* TlDyTe2 in R-3m: r2SCAN+rVV10 bulk modulus 37 GPa
* Cr2Ta2O11 in R-3m: r2SCAN+rVV10 shear modulus 39.1 GPa, Young's modulus 92.5 GPa, Poisson ratio 0.18, density 5.08 g/cm³, hydrostatic bulk modulus 24.6 GPa, universal anisotropy index 5.6
* orthorhombic digallium triselenide in Imm2, CB electrons: HSE06 + SOC Seebeck coefficient at 900 K (doping 1e+18 per cm³) -445 μV/K, Seebeck coefficient at 900 K (doping 1e+19 per cm³) -260 μV/K, Seebeck coefficient at 900 K (doping 1e+20 per cm³) -151 μV/K
* CsTbCdSe3 (cesium terbium cadmium selenide) in Cmcm, on the r2SCAN+rVV10 structure: DD-RSH-CAM (remark: 4f levels left out) computed band gap 3.68 eV [experimental value: band gap 2.67 eV (single crystal, (010) face)]